Simulation summary

Au2 In2 Ni1 (P$\bar{3}$m1) by PBEsol+DMFT => γ 13.940 mJ/(mol K²)
MoRuNi (P21/m), (010) surface, 4.2 Å film by PBEsol+DMFT => γ 11.826 mJ/(mol K²)
Ga3 La1 Ni1 (I$\bar{4}$m2) by r2SCAN meta-GGA => formation energy relative to the convex hull 71 meV atom⁻¹, cohesive energy 4.01 eV per atom, DOS at E$_{F}$ 0.45 per eV per atom, unrenormalized Sommerfeld coefficient γ$_{0}$ 5.35 mJ/(mol K²), crystal density 7.26 g/cm³
As1 Cu1 Te1 (C2/m) by r2SCAN meta-GGA => formation energy relative to the convex hull 103 meV atom⁻¹, cohesive energy 2.97 eV per atom, DOS at E$_{F}$ 0.34 per eV per atom, unrenormalized Sommerfeld coefficient γ$_{0}$ 2.40 mJ/(mol K²), crystal density 6.05 g/cm³, E$_{form}$ (SOC) 0.038 eV per atom